Cl4CsGa2LiS2 (P3_1, trigonal); HSE06; calculated band gap 4.43 eV
Pmn21 WTe2(001) on P43212 Y2Ge2O7(100); r2SCAN+rVV10 (remark: this method failed a lab check: work of separation); work of separation 0.36 J/m²